Simulation summary

Cu₂Ga₂Se₃S [C2, #5] by r²SCAN+rVV10 => unit cell volume 331.0 Å³, number of formula units Z 2
ZrTi₂N₃ [P6̄m2, #187] by HSE06 => unit-cell volume (12 atoms) 122.1 Å³, volume per atom 10.17 Å³
rock-salt tantalum carbide [Fm3̄m, #225] by PBE0 => unit cell volume (8 atoms) 88.00 Å³
ThS [Fm-3m] by PBE0 => unit cell volume 184.1 Å³, number of formula units Z 4, volume per atom 23.01 Å³
ordered Al₀.₅In₀.₅ [P6̄m2, #187] by PBE => cell volume (2 atoms) 45.21 Å³, volume per atom 22.61 Å³
BaRe₂P₂ [I4/mmm, #139] by PBEsol => conventional cell volume 197.9 Å³, number of atoms in the cell 10
Na₆CrF₁₂ [P1̄, #2] by r2SCAN => volume of the conventional unit cell (19 atoms) 257.8 Å³
BaAgTiRuO₆ [F4̄3m, #216] by r2SCAN => unit cell volume (40 atoms) 483.6 Å³
RbAu₃S₂ [P3̄m1, #164] by mBEEF => unit-cell volume (6 atoms) 182.3 Å³, volume per atom 30.38 Å³
CdHgZnS₃ [Imm2, #44] by revPBE => volume of the conventional unit cell (Z = 2) 302.3 Å³, volume per atom 25.19 Å³
Tl₄Si₅O₁₂ [C2/c, #15] by r2SCAN => cell volume (Z = 4) 1418 Å³
SrMnGe [P4/nmm, #129] by r2SCAN => unit cell volume (Z = 2) 144.7 Å³, volume per atom 24.12 Å³
C₅H₇F₂N₅ [Pnma, #62] by r²SCAN+D3(BJ) => unit cell volume (Z = 4) 669.2 Å³
calcite-type aluminum orthoborate by PET-OMAD-S (machine-learned potential) => unit cell volume (hexagonal axes) 238.2 Å³, number of atoms in the cell 30, volume per atom 7.941 Å³
LuSbBr₃ [P3̄, #147] by vdW-DF3-opt2 => unit cell volume (30 atoms) 1004 Å³
LaYGaIn [F4̄3m, #216] by PBEsol+SOC => cell volume V 411.2 Å³, number of atoms in the cell 16
CdSiNSb [P3m1, #156] by PBE => unit cell volume (4 atoms) 86.75 Å³, volume per atom 21.69 Å³
zinc-blende BP [F-43m] by AM05 => volume of the unit cell (8 atoms) 92.52 Å³
Sr3NF3 [Pm-3m] by r2SCAN => cell volume 136.6 Å³, number of formula units Z 1
SrCa₂Cl₆ [C2/c, #15] by r2SCAN => conventional cell volume (Z = 4) 943.9 Å³
Co₃IrSb₄Te₄ [R3, #146] by r2SCAN => unit cell volume (hexagonal axes, Z = 3) 751.6 Å³, volume per atom 20.88 Å³
CsRbC2N2 [Pmm2] by PBEsol => volume of the unit cell 169.0 Å³, number of formula units Z 1
inverse spinel iron orthotitanate [Imma, #74] by r2SCAN => unit-cell volume 304.1 Å³, number of atoms in the cell 28
PbZnTe₂ [R3̄m, #166] by PBEsol => unit cell volume (hexagonal axes, Z = 3) 331.5 Å³
Al6P2As3Sb [Cm] by PBEsol => cell volume 552.1 Å³, number of atoms in the cell 24
RuPt2NiAl4 [Cmmm] by PET-OMat-S (machine-learned potential) => unit-cell volume (Z = 2) 219.1 Å³
CaMnRhP₂ [I4̄m2, #119] by LDA => cell volume V 146.2 Å³, number of atoms in the cell 10
Ca₃PdIn₃Sn₂ [P6̄2m, #189] by PBEsol => volume of the conventional unit cell 221.3 Å³, number of formula units Z 1
Ti₃CN₂ [P3̄m1, #164] by SevenNet-0 (machine-learned potential) => cell volume (Z = 1) 58.79 Å³
TiZrO₄ [Pmn2₁, #31] by SevenNet-l3i5 (machine-learned potential) => unit-cell volume 143.9 Å³, number of formula units Z 2, volume per atom 11.99 Å³
yttrium phosphide (YP) [Fm3̄m, #225] by r2SCAN => unit cell volume 183.4 Å³, number of atoms in the cell 8, volume per atom 22.93 Å³
BiSbTe₃ [R3m, #160] by r²SCAN+D4 => unit cell volume (hexagonal axes) 511.8 Å³, number of formula units Z 3